Simulation summary

Y2NiPt4Si3 in P-4m2 | DFT-r2SCAN | avg. Bader vol. (Y) 14.7 Å^3 | avg. Bader vol. (Ni) 12.3 Å^3 | avg. Bader vol. (Pt) 23.4 Å^3 | avg. Bader vol. (Si) 11.6 Å^3
intermetallic LaAuZnIn in F-43m, #216 | DFT-r2SCAN | avg. Bader vol. (La) 21.2 Å^3 | avg. Bader vol. (Au) 26.5 Å^3 | avg. Bader vol. (Zn) 19.8 Å^3 | avg. Bader vol. (In) 23.1 Å^3
cerium cadmium iodide CeCd2I8 in C2/m, #12 | r2SCAN+rVV10 | avg. Bader vol. (Ce) 20.5 Å^3 | avg. Bader vol. (Cd) 22.6 Å^3 | avg. Bader vol. (I) 49.2 Å^3
intermetallic Rb2NaZnBi2 in Ibam, #72 | r2SCAN+rVV10 | avg. Bader vol. (Rb) 33.1 Å^3 | avg. Bader vol. (Na) 10.9 Å^3 | avg. Bader vol. (Zn) 20.4 Å^3 | avg. Bader vol. (Bi) 58.4 Å^3
silver zirconium fluoride AgZrF5 in Immm, #71 | DFT-r2SCAN | avg. Bader vol. (Ag) 21.3 Å^3 | avg. Bader vol. (Zr) 9.9 Å^3 | avg. Bader vol. (F) 16.9 Å^3
lanthanum platinum tin hydride LaPtSnH2 in P63/mmc, #194 | DFT-r2SCAN | avg. Bader vol. (La) 21.6 Å^3 | avg. Bader vol. (Pt) 23.8 Å^3 | avg. Bader vol. (Sn) 23.1 Å^3 | avg. Bader vol. (H) 5.9 Å^3
C2H6SeSCl2 in P21, #4 | r2SCAN+rVV10 | avg. Bader vol. (C) 10.6 Å^3 | avg. Bader vol. (H) 5.9 Å^3 | avg. Bader vol. (Se) 25.0 Å^3 | avg. Bader vol. (S) 19.7 Å^3 | avg. Bader vol. (Cl) 31.9 Å^3
intermetallic Nb2W5 in R-3m, #166 | DFT-r2SCAN | avg. Bader vol. (Nb) 13.8 Å^3 | avg. Bader vol. (W) 17.5 Å^3